crystal & symmetry & theory & result \\
\hline
CsVSe2S & P-1 & r²SCAN+rVV10 & electron effective mass at 2° from the a axis 2.2 m_0; electron m* at 15° relative to the c axis 15 m_0; electron effective mass at 13° from the normal to the ac plane 48 m_0 \\
CsHSi2O5 & Pnma & r2SCAN & conduction-band effective mass along c 0.45 m_0; electron effective mass along [100] 0.53 m_0; m$_e$*[010] 0.53 m_0 \\
K2UTiS6 & Cm & r2SCAN & electron effective mass along an axis tilted 4 degrees from [10−1] 1.7 m_0; m$_e$*[010] 2.1 m_0; electron effective mass along an axis tilted 22 degrees from [101] 2.8 m_0 \\
C$_{22}$H$_{26}$N$_4$O$_2$S$_2$ & P-1 & r²SCAN+rVV10 & electron effective mass at 5° from the a axis 2.3 m_0; electron effective mass at 19° from the normal to the ac plane 13 m_0 \\
AsBaFZn & P4/nmm & r2SCAN & electron effective mass in the ab plane 0.16 m_0; conduction-band effective mass along c 2.9 m_0 \\
Ga3Cm(BO3)4 & R32 & r2SCAN & electron effective mass in the ab plane 13 m_0; conduction-band effective mass along c 16 m_0 \\
C18H8F6N2 & P21/c & r²SCAN+rVV10 & electron effective mass at 11° from the a axis 2.9 m_0; effective mass of electrons at an angle of 11° to the normal of the ab plane 4.5 m_0; m$_e$*[010] 19 m_0 \\
F$_2$FeLi$_3$O$_8$P$_2$V & P-1 & r²SCAN+U & electron effective mass along [100] 2.0 m_0 \\
Cs$_2$InLiP$_2$ & Ibam & r²SCAN+rVV10 & electron effective mass along [100] 0.41 m_0; conduction-band effective mass along c 0.57 m_0; m$_e$*[010] 2.0 m_0 \\
Zn(HSeO3)2 & P21/c & r2SCAN & electron effective mass at 3° from the a axis 1.7 m_0; m$_e$*[010] 2.7 m_0; effective mass of electrons at an angle of 3° to the normal of the ab plane 3.2 m_0 \\
RbCeTe4 & P4/nbm & r²SCAN+rVV10 & electron effective mass in the ab plane 2.0 m_0; conduction-band effective mass along c 48 m_0 \\
Ra2AcRuO6 & R-3 & r2SCAN & electron effective mass in the ab plane 1.2 m_0; conduction-band effective mass along c 1.1 m_0 \\